{"formula": "YCo₂Cu", "sg": "No. 166", "xc": "r²SCAN", "net moment per formula unit [μB]": 2.31}
{"formula": "LuPa₂Sc₂Pt₅", "sg": "No. 11", "xc": "r²SCAN", "total spin moment [μB per formula unit]": 0.00}
{"formula": "Mg₂GeO₄", "sg": "No. 227", "xc": "r²SCAN", "total spin moment [μB per formula unit]": 0.00}
{"formula": "NiRh₂Sb₃", "sg": "No. 193", "xc": "r2SCAN+rVV10", "magnetic moment [μB per formula unit]": 0.00}